DFT results

PET-OMat-S (machine-learned potential) predicts that IrPtW₂ (Pmmm, orthorhombic) has a shear modulus (VRH average) of 162.3 GPa, a Hill-averaged Young's modulus of 412.3 GPa, a relative energy vs. the Pmm2 polymorph of 33.88 meV/atom, a Poisson's ratio (Hill) of 0.270, a longitudinal wave velocity of the polycrystalline aggregate of 5.029 km s⁻¹ and a vt (polycrystal) of 2.822 km s⁻¹.
DFT-LDA predicts that gamma-CuTi (shear strain of +2.25% between the [110] and [001] directions) has an electronic DOS in a window of about ±0.2 eV centered on the Fermi energy of 0.621 states/eV per atom and an average Fermi velocity of 3.798 10⁵ m/s.